{"compound": "WTi2P2", "space_group": "No. 127", "system": "on the lattice of Ti2WB2", "method": "r2SCAN meta-GGA", "DOS near EF (about ±0.2 eV) [states/eV per atom]": 0.490, "GH [GPa]": 213.1, "Young's modulus E in the Hill approximation [GPa]": 548.8, "C11 [GPa]": 746.0, "C12 [GPa]": 311.4, "C13 [GPa]": 310.7}
{"compound": "PtCoO2", "space_group": "R-3m", "method": "DFT (PBEsol)", "DOS near EF (about ±0.2 eV) [states/eV per atom]": 0.176, "⟨vF⟩ [10⁵ m/s]": 6.277}
{"compound": "CSe2", "space_group": "P63/mmc", "method": "r2SCAN+rVV10", "DOS near EF (about ±0.2 eV) [states/eV per atom]": 0.588, "energy difference ΔE with respect to the Cmce phase [meV atom⁻¹]": 988.3}
{"compound": "CuCaP", "space_group": "No. 194", "method": "r2SCAN+D3(BJ)", "DOS near EF (about ±0.2 eV) [states/eV per atom]": 0.102}